hexagonal KGeSb (space group P6₃mc) | r²SCAN+rVV10 | electron DOS mass 0.49 m_0 | m*_e along the lightest axis 0.19 m_0 | m*_e along the heaviest axis 0.46 m_0 | energy separation to the next conduction band at the CBM 0.57 eV | hole density-of-states effective mass 1.01 m_0 | smallest principal effective mass of holes 0.14 m_0
orthorhombic CoSCl (space group Pmmn) | r²SCAN+rVV10 | electron DOS mass 1.42 m_0 | m*_e along the lightest axis 0.20 m_0 | m*_e along the heaviest axis 4.40 m_0 | energy separation to the next conduction band at the CBM 0.46 eV | hole density-of-states effective mass 2.07 m_0 | smallest principal effective mass of holes 0.10 m_0
orthorhombic SrMgSi (space group Pnma) | r²SCAN | electron DOS mass 0.66 m_0 | m*_e along the lightest axis 0.14 m_0 | m*_e along the heaviest axis 1.04 m_0 | energy separation to the next conduction band at the CBM 0.40 eV | hole density-of-states effective mass 0.61 m_0 | smallest principal effective mass of holes 0.35 m_0
hexagonal lanthanum(III) oxide (space group P3̄m1) | r²SCAN | electron DOS mass 2.92 m_0 | m*_e along the lightest axis 1.22 m_0 | m*_e along the heaviest axis 2.12 m_0 | energy separation to the next conduction band at the CBM 1.03 eV | hole density-of-states effective mass 9.85 m_0 | smallest principal effective mass of holes 1.29 m_0
tetragonal tripotassium vanadate (space group I4̄2m) | r²SCAN | electron DOS mass 2.59 m_0 | m*_e along the lightest axis 2.46 m_0 | m*_e along the heaviest axis 3.65 m_0 | energy separation to the next conduction band at the CBM 0.22 eV | hole density-of-states effective mass 11.30 m_0 | smallest principal effective mass of holes 3.54 m_0
rhombohedral MgZn₂TeO₆ (space group R3) | r²SCAN | electron DOS mass 0.32 m_0 | m*_e along the lightest axis 0.32 m_0 | m*_e along the heaviest axis 0.33 m_0 | energy separation to the next conduction band at the CBM 3.86 eV | hole density-of-states effective mass 6.94 m_0 | smallest principal effective mass of holes 3.51 m_0
orthorhombic LaAcO₂Te (space group Cmmm) | r²SCAN | electron DOS mass 0.74 m_0 | m*_e along the lightest axis 0.48 m_0 | m*_e along the heaviest axis 2.52 m_0 | energy separation to the next conduction band at the CBM 0.22 eV | hole density-of-states effective mass 2.94 m_0 | smallest principal effective mass of holes 0.53 m_0
monoclinic lithium stannate (space group C2/c) | r²SCAN | electron DOS mass 0.40 m_0 | m*_e along the lightest axis 0.36 m_0 | m*_e along the heaviest axis 0.46 m_0 | energy separation to the next conduction band at the CBM 4.03 eV | hole density-of-states effective mass 3.00 m_0 | smallest principal effective mass of holes 1.26 m_0